Calculated properties

compound  symmetry  method  mean In–neighbor distance (4 nearest neighbors) [Å]
monoclinic In2CdGeSbAs3  Cm  DFT (r2SCAN)  2.688